AuPd8Ge2 (space group C2/m)
functional: MACE-MPA-0 (machine-learned potential)
cell volume: 345.6 Å³
number of atoms in the cell: 22

orthorhombic perovskite ScLaO3
functional: r2SCAN
cell volume: 266.4 Å³
number of atoms in the cell: 20
volume per atom: 13.32 Å³

PtZrHfS6 (space group P3m1)
functional: rVV10
cell volume (Z = 1): 195.2 Å³

TiSiO4 (space group I41md)
functional: SOGGA
cell volume: 217.3 Å³
number of formula units Z: 4

Cu5Al3 (space group P2/m)
functional: PBE
cell volume: 103.1 Å³
number of formula units Z: 1

MnTa (space group Pm-3m)
functional: PBEsol
cell volume: 27.70 Å³
number of formula units Z: 1

In2Rh3S2 (space group R-3m)
functional: AM05
cell volume (hexagonal axes): 364.7 Å³
number of atoms in the cell: 21
volume per atom: 17.37 Å³

ordered ZnS0.5Se0.5 (space group P3m1)
functional: LDA
cell volume (12 atoms): 254.3 Å³

Ag3Ni12Co (space group P4/mmm)
functional: PET-OMat-S (machine-learned potential)
cell volume: 192.1 Å³
number of atoms in the cell: 16

ZnSiN2 (space group P3m1)
functional: PET-OMAD-S (machine-learned potential)
cell volume: 41.83 Å³
number of formula units Z: 1

SnSiGe2 (space group P-4m2)
functional: r2SCAN
cell volume: 99.08 Å³
number of formula units Z: 1

SnHfS2Se2 (space group Pm)
functional: PET-OMAD-S+D3(BJ) (machine-learned potential)
cell volume (Z = 1): 133.1 Å³